DFT results

Ba3MgSn (space group P2_1/c) by r2SCAN -> partial DOS of Ba 5d states at EF per eV and Ba atom 0.69, partial DOS of Sn 5s states at EF per eV and Sn atom 0.015, partial DOS of Sn 5p states at EF per eV and Sn atom 0.22
Ba2Sn (space group Pnma), (100)-oriented surface, Ba-terminated, with Ba and 2 Sn beneath, from the bulk band edges by HSE06 -> E_vac − E_CBM 1.7 eV
Tl2InSe3 (space group C2/c) by r2SCAN+rVV10 -> R(450 nm) 34 %, R(550 nm) 39 %, R(633 nm) 42 %, R(650 nm) 42 %
Ti4NiAg (space group P4/mmm) by PBEsol -> wavenumber of the lowest-lying optical phonon at the Brillouin zone centre (negative if imaginary) 96.37 cm⁻¹
Ga2Ge4O11 (space group P-1) by r2SCAN+rVV10 -> ρ 4.21 g/cm3, formation energy ΔEcp relative to the most competing phases 130 meV per atom, atomization energy per atom 5.00 eV per atom
SrF2(111) on a Rb2TeCl6(111) substrate by r2SCAN+rVV10 -> interface separation energy 0.350 J m-2, minimum interfacial distance 2.65 Å, potential step due to the interface dipole 0.512 eV
Ag8MnGa7O16 (space group C2/m) by HSE06 -> magnetization M 0.1 Bohr magnetons per atom
WMo3B4 (space group Amm2) by r2SCAN -> L* 81, CIE 1976 a* coordinate 3, CIE b* 4, CIELAB chroma C* 5
Hf2Zn2Ga (space group Cmmm) by r2SCAN -> N(EF) including spin-orbit coupling 0.39 per eV per atom
Hf13Mo3N16 (space group Pm-3m) by r2SCAN -> computed energy band gap 0.0 eV
ferroelectric orthorhombic ZrO2(100) on a Ba2ZrS4(001) substrate by r2SCAN+rVV10 -> interface separation energy 0.93 J m-2, minimum interfacial distance 2.69 Å, potential step due to the interface dipole 1.61 eV
CaVBr4 (space group C2/m) by r2SCAN+U+rVV10 -> exfoliation energy 11.4 meV/Å^2, exfoliation energy 53 meV per atom, exfoliation energy relative to a lower-energy bulk stacking 11.7 meV/Å^2, ionization potential (IP) of the isolated layer 6.13 eV